Computed values

AuBrCO in Pmn2_1, no. 31, at the lattice parameters of CuCOBr by PET-OMAD-S+D3(BJ) (machine-learned potential) -> lowest optical phonon at the zone centre (negative if imaginary) 25.84 cm⁻¹
scandium tungsten selenide Sc3W2Se in Immm, no. 71 by PBEsol -> lowest optical phonon at the zone centre (negative if imaginary) -108.8 cm⁻¹